Computed values

We ran r2SCAN+rVV10 on MoNb2Se6 [C2/m] and found that its interband ε2 at 3 eV is 7.4 and its interband ε2 at 5 eV is 13.

When Nb5Mo4Au [P4/mmm] is calculated with r²SCAN, the interband ε2 at 0.5 eV is 109, the interband ε2 at 0.75 eV is 73, the interband ε2 at 1 eV is 50, the interband ε2 at 1.25 eV is 49, the interband ε2 at 1.5 eV is 40 and the interband ε2 at 2 eV is 26.

We ran r²SCAN on SnZnAu2 [P21/m] and found that its interband ε2 at 3 eV is 8.3 and its interband ε2 at 5 eV is 4.2.

We ran r²SCAN on SnGa2Ta5 [I4/mcm] and found that its interband ε2 at 3 eV is 15 and its interband ε2 at 5 eV is 11.

We ran r²SCAN on Sr2Rh5Zn5 [Pmmm] and found that its interband ε2 at 3 eV is 7.4 and its interband ε2 at 5 eV is 5.0.

We ran r2SCAN+rVV10 on BiSnAu2Ba [I-4m2] and found that its interband ε2 at 3 eV is 11 and its interband ε2 at 5 eV is 6.9.

We ran r²SCAN on Al3ScLa2 [R-3m] and found that its interband ε2 at 3 eV is 12 and its interband ε2 at 5 eV is 8.2.

When AlZr2C [R-3m] is calculated with r²SCAN, the interband ε2 at 0.5 eV is 21, the interband ε2 at 0.75 eV is 26, the interband ε2 at 1 eV is 26, the interband ε2 at 1.25 eV is 21, the interband ε2 at 1.5 eV is 19 and the interband ε2 at 2 eV is 19.

When Au5Mg2 [C2/c] is calculated with r²SCAN, the interband ε2 at 0.5 eV is 98, the interband ε2 at 0.75 eV is 82, the interband ε2 at 1 eV is 56, the interband ε2 at 1.25 eV is 32, the interband ε2 at 1.5 eV is 21 and the interband ε2 at 2 eV is 9.4.

When In4BaGe2 [P42/mnm] is calculated with r²SCAN, the interband ε2 at 3 eV is 11 and the interband ε2 at 5 eV is 4.1.

When BaAg2Ga6 [Immm] is calculated with r²SCAN, the interband ε2 at 0.5 eV is 31, the interband ε2 at 0.75 eV is 27, the interband ε2 at 1 eV is 26, the interband ε2 at 1.25 eV is 25, the interband ε2 at 1.5 eV is 27 and the interband ε2 at 2 eV is 30.

When Rh5NbSc2 [Pbam] is calculated with r²SCAN, the interband ε2 at 3 eV is 17 and the interband ε2 at 5 eV is 13.

When NiFe2 [Immm] is calculated with r²SCAN, the interband ε2 at 3 eV is 14 and the interband ε2 at 5 eV is 5.9.

When ScAg2Sb [P4/mmm] is calculated with r²SCAN, the interband ε2 at 3 eV is 14 and the interband ε2 at 5 eV is 7.9.

We ran r²SCAN on Ru4TiSc3 [R-3m] and found that its interband ε2 at 3 eV is 19 and its interband ε2 at 5 eV is 15.

We ran r²SCAN on Ga2ZnCu4Mg [P4/mmm] and found that its interband ε2 at 0.5 eV is 36, its interband ε2 at 0.75 eV is 13, its interband ε2 at 1 eV is 3.8, its interband ε2 at 1.25 eV is 2.6, its interband ε2 at 1.5 eV is 7.3 and its interband ε2 at 2 eV is 26.

When Ti4ZnGa5 [P4/m] is calculated with r²SCAN, the interband ε2 at 3 eV is 16 and the interband ε2 at 5 eV is 15.

We ran r²SCAN on SnZr4C2 [Cmcm] and found that its interband ε2 at 0.5 eV is 41, its interband ε2 at 0.75 eV is 33, its interband ε2 at 1 eV is 25, its interband ε2 at 1.25 eV is 20, its interband ε2 at 1.5 eV is 16 and its interband ε2 at 2 eV is 14.

We ran r2SCAN+rVV10 on Hf2CBi2 [R-3m] and found that its interband ε2 at 3 eV is 10 and its interband ε2 at 5 eV is 6.3.

We ran r²SCAN on Sc2HfNbO [P4/mmm] and found that its interband ε2 at 0.5 eV is 83, its interband ε2 at 0.75 eV is 43, its interband ε2 at 1 eV is 26, its interband ε2 at 1.25 eV is 20, its interband ε2 at 1.5 eV is 24 and its interband ε2 at 2 eV is 21.

When MgSc3O [Pmmm] is calculated with r²SCAN, the interband ε2 at 0.5 eV is 33, the interband ε2 at 0.75 eV is 31, the interband ε2 at 1 eV is 22, the interband ε2 at 1.25 eV is 19, the interband ε2 at 1.5 eV is 25 and the interband ε2 at 2 eV is 16.

We ran r²SCAN on SrPd12Si6 [R-3m] and found that its interband ε2 at 0.5 eV is 57, its interband ε2 at 0.75 eV is 45, its interband ε2 at 1 eV is 34, its interband ε2 at 1.25 eV is 24, its interband ε2 at 1.5 eV is 23 and its interband ε2 at 2 eV is 16.

We ran r²SCAN on Mg4Sb2N [I4/mmm] and found that its interband ε2 at 3 eV is 7.4 and its interband ε2 at 5 eV is 14.

We ran r²SCAN on InAu6Y2 [P-3m1] and found that its interband ε2 at 3 eV is 6.3 and its interband ε2 at 5 eV is 7.6.

We ran r²SCAN on PtMgSi [Pnma] and found that its interband ε2 at 0.5 eV is 57, its interband ε2 at 0.75 eV is 42, its interband ε2 at 1 eV is 44, its interband ε2 at 1.25 eV is 34, its interband ε2 at 1.5 eV is 25 and its interband ε2 at 2 eV is 15.

We ran r²SCAN on Sn2CuCa8 [C2/m] and found that its interband ε2 at 0.5 eV is 35, its interband ε2 at 0.75 eV is 27, its interband ε2 at 1 eV is 26, its interband ε2 at 1.25 eV is 22, its interband ε2 at 1.5 eV is 14 and its interband ε2 at 2 eV is 13.

When Hf4Ni2SbP [Pm] is calculated with r²SCAN, the interband ε2 at 3 eV is 13 and the interband ε2 at 5 eV is 11.

When CaRhIn [P-62m] is calculated with r²SCAN, the interband ε2 at 3 eV is 8.9 and the interband ε2 at 5 eV is 3.9.

We ran r2SCAN+rVV10 on Sr2Sc2Bi2S [I4/mmm] and found that its interband ε2 at 0.5 eV is 25, its interband ε2 at 0.75 eV is 10, its interband ε2 at 1 eV is 6.5, its interband ε2 at 1.25 eV is 4.0, its interband ε2 at 1.5 eV is 4.4 and its interband ε2 at 2 eV is 9.2.

We ran r²SCAN on Ga2CuRu [P4/mmm] and found that its interband ε2 at 0.5 eV is 9.6, its interband ε2 at 0.75 eV is 18, its interband ε2 at 1 eV is 16, its interband ε2 at 1.25 eV is 19, its interband ε2 at 1.5 eV is 31 and its interband ε2 at 2 eV is 17.

When Ni2BaAs4 [Fddd] is calculated with r²SCAN, the interband ε2 at 0.5 eV is 51, the interband ε2 at 0.75 eV is 34, the interband ε2 at 1 eV is 24, the interband ε2 at 1.25 eV is 18, the interband ε2 at 1.5 eV is 20 and the interband ε2 at 2 eV is 15.

When BiTi3 [Pm-3n] is calculated with r²SCAN, the interband ε2 at 0.5 eV is 53, the interband ε2 at 0.75 eV is 49, the interband ε2 at 1 eV is 44, the interband ε2 at 1.25 eV is 31, the interband ε2 at 1.5 eV is 31 and the interband ε2 at 2 eV is 22.